FeNi<sub>14</sub>Pd (space group Amm2, No. 38)
functional: r2SCAN
states at the Fermi level per eV per atom of its element (Fe 3d): 0.44
states at the Fermi level per eV per atom of its element (Ni 3d): 1.04
states at the Fermi level per eV per atom of its element (Pd 4d): 0.33

HgInGa<sub>4</sub>Se<sub>8</sub> (space group P-42m, No. 111)
functional: r2SCAN
lattice constant a: 5.627 Å
lattice constant c: 11.80 Å
density: 5.447 g/cm³
mean distance to the nearest neighbour: 2.489 Å
shortest distance from Se to its first shell of neighbours: 2.447 Å
longest distance from Se to its first shell of neighbours: 2.680 Å

Y<sub>5</sub>RhAg<sub>4</sub> (space group P4/mmm, No. 123)
functional: r2SCAN
plasma frequency: 4.45 eV
rms Fermi velocity: 5.27 ×10⁵ m/s
resistivity times mean free path: 13.8 ×10⁻¹⁶ Ω m²
lowest plasma frequency: 3.80 eV
highest plasma frequency: 4.74 eV
resistivity times mean free path along best axis: 12.0 ×10⁻¹⁶ Ω m²

NaPrO<sub>2</sub> (space group I4<sub>1</sub>/amd, No. 141)
functional: PBEsol, with HSE06's band energies
acoustic phonons' share of the electrons' resistance, to the nearest 5%: 0.00 %
momentum relaxation time of electrons: 21 fs
electron mobility from full matrix elements, along the best axis: 88 cm²/(V s)
size of the Seebeck coefficient with 10¹⁸ electrons per cm³, by that model: 330 μV/K
electrons' density-of-states mass on HSE06's bands: 0.41 mₑ
electron mobility in the basal plane, where the crystal is tetragonal, trigonal or hexagonal: 88 cm²/(V s)

CrB-type PrNi
functional: r2SCAN
field gradient Vzz (Ni): 3.12 ×10²¹ V/m²
field gradient's asymmetry (Ni): 0.79
quadrupole coupling size (Ni): 12.2 MHz
highest NQR line (Ni): 6.71 MHz

monoclinic RbTaO<sub>3</sub>, vanadium-for-Ta substitution, Wyck. 4i, x/a = 0.26, y/b = 0, z/c = 0.7
functional: HSE06
transition level above valence band (-1/-2): 4.44 eV
transition level below conduction band (-1/-2): 0.69 eV

wurtzite InAs (space group P6<sub>3</sub>mc, No. 186)
functional: HSE06+D3
formation energy: -0.3 eV/atom
measured: InAs (cubic, F-43m): formation enthalpy = -58 kJ/mol

Ti<sub>2</sub>TaGe<sub>2</sub> (space group P4/mbm, No. 127)
functional: PBEsol
calculated band gap: 0.0 eV

Ca6Ni5O15 (space group P21)
functional: r2SCAN+U
magnetic moment: 0.0 μB/atom

PtSn(10-11) [P6<sub>3</sub>/mmc] on top of bismuth(0001) [R-3m]
functional: r2SCAN+rVV10
work of separation: 1.39 J/m²
shortest distance across: 2.73 Å
contact potential: 0.765 eV

SiC (space group Ama2, No. 40)
functional: r2SCAN
density of states within about 0.4 eV of the Fermi level: 0.153 states/eV per atom

Ta<sub>2</sub>NbIr (space group Fm-3m, No. 225)
functional: HSE06
formation energy: -0.5 eV/atom

Zr<sub>2</sub>FeIn (space group P4/mmm, No. 123)
functional: r2SCAN
unscreened plasma energy of free electrons: 3.39 eV
lowest plasmon: 13.81 eV
sunlight absorbed by an opaque piece: 46 %
daylight through a 10 nm film: 18 %
width of hyperbolic range: 0.00 eV
mean interband ε2 from 800 to 2500 nm: 26

CeCu2Si2 (space group I4/mmm)
functional: optB86b-vdW
remark: in its own antiferromagnetic order
magnetic moment: 0.0 μB/atom

Lu3GaSe2 (space group Immm)
functional: r2SCAN
states at the Fermi level per eV per atom of its element (Lu 5d): 0.24
states at the Fermi level per eV per atom of its element (Lu 4f): 0.001
states at the Fermi level per eV per atom of its element (Ga 4s): 0.003
states at the Fermi level per eV per atom of its element (Ga 4p): 0.22
states at the Fermi level per eV per atom of its element (Se 4p): 0.030

MgTi (space group Cmme, No. 67)
functional: r2SCAN
states at the Fermi level per eV per atom of its element (Ti 3d): 0.77

Hf (space group P6/mmm)
functional: r2SCAN
root mean square Fermi speed: 0.41 ×10⁶ m/s
coupling weighted logarithmic mean phonon energy: 12 meV
coupling weighted root mean square phonon energy: 13 meV
lambda times mean square phonon energy: 62 meV²
phonon energy below which half of lambda lies: 12 meV
highest phonon energy: 20 meV

ZrNi<sub>3</sub>(0001) [P6<sub>3</sub>/mmc] on top of copper aluminum disulfide (103) [I-42d]
functional: r2SCAN+rVV10
remark: this method failed a lab check: work of separation
work of separation: 2.36 J/m²

ε-FeO(OH) (space group Pmn21)
functional: r2SCAN+U
largest altermagnetic splitting: 0.42 eV
mean altermagnetic splitting: 0.085 eV
lead of the best altermagnetic order over the best other: 37.7 meV per magnetic atom

Cs<sub>2</sub>I<sub>4</sub>O<sub>11</sub> (space group P2<sub>1</sub>/c, No. 14), V<sub>O</sub> defect, Wyckoff position 4e at (0.4, 0.03, 0.61), chemical potentials fixed by the host's decomposition products
functional: r2SCAN with HSE06 band edges
remark: further charges may be stable
formation energy with Fermi level at valence band top (charge +2): -2.12 eV
formation energy with Fermi level at valence band top (charge +1): 0.12 eV
formation energy with Fermi level at valence band top (charge 0): 1.68 eV

Ba2In2Bi2As (space group C2/m)
functional: r2SCAN+rVV10
volume: 33 Å³/atom

Ca<sub>2</sub>AlO<sub>4</sub> (space group I4/mmm, No. 139)
functional: r2SCAN
magnetic moment: 0.1 μB/atom

NiAuSn (space group I4/mmm), -1.5% uniaxial strain along [100]
functional: SevenNet-0 (machine-learned potential)
lowest optical phonon at the zone centre (negative if imaginary): 40.69 cm⁻¹

SrNiPb2 (space group Cmcm), at 3 GPa
functional: vdW-DF-cx
volume: 25 Å³/atom

La<sub>3</sub>YB<sub>4</sub>S<sub>12</sub> (space group Pm, No. 6)
functional: vdW-DF2
calculated smallest direct gap: 1.847 eV

Cs<sub>2</sub>Cu<sub>3</sub>AcF<sub>12</sub> (space group R-3m, No. 166)
functional: HSE06
calculated band gap: 0.0 eV

C9H19NO7 (space group P1)
functional: r2SCAN+rVV10
shear modulus: 7.5 GPa
Young's modulus: 20.0 GPa
Poisson ratio: 0.33
density: 1.50 g/cm³
hydrostatic bulk modulus: 18.8 GPa
universal anisotropy index: 2.6

La2Pd2Au (space group Cmmm)
functional: r2SCAN
unscreened plasma energy of free electrons: 4.30 eV
least unscreened plasma energy over polarisations: 4.09 eV
lowest plasmon: 11.10 eV
plasmonic quality −ε1/ε2 at 633 nm: 0.07
sunlight absorbed by an opaque piece: 46 %
daylight through a 10 nm film: 40 %

Ca<sub>2</sub>Pd<sub>3</sub>Ge<sub>4</sub>Si (space group P-4m2, No. 115)
functional: r2SCAN
permittivity at 633 nm (ε1): -2.3
permittivity at 633 nm (ε2): 13

Co<sub>19</sub>Si<sub>8</sub>B<sub>4</sub>(0 0 1) surface (space group C2, No. 5)
functional: r2SCAN
surface energy: 2.3 J/m2

C<sub>7</sub>H<sub>7</sub>ClO<sub>4</sub> (space group P-1, No. 2)
functional: r2SCAN+rVV10
gap slope with pressure: -166 meV/GPa
calculated gap slope with log volume: 2.19 eV
calculated least direct gap slope with log volume: 1.29 eV
hydrostatic bulk modulus: 13.2 GPa

KUF<sub>6</sub> (space group R-3, No. 148)
functional: PBEsol
remark: without LO-TO splitting
highest zone-center phonon: 593 cm-1